Formula  Space group  System  Functional  Result  experimental value
PbLaLuS4  Pnma, No. 62  element: Pb  a learned potential, harmonic, on a structure that the potential relaxed and DFT didn't  MLIP zero-point energy E_ZPE 30.8 meV atom⁻¹; S_vib (298 K, MLIP) 248.5 J/(mol K); MLIP-predicted mean lead phonon frequency 66 1/cm; rms displacement of Pb along one axis at 298 K from a machine-learned potential 0.113 Å  -
Na3VO4 (trisodium orthovanadate)  Pnma, No. 62  -  a learned potential, harmonic, on a structure that the potential relaxed and DFT didn't  MLIP zero-point energy E_ZPE 60.8 meV atom⁻¹; S_vib (298 K, MLIP) 188.0 J/(mol K)  Na3VO4 (phase not stated): standard entropy 190 J/(mol K) (298 K)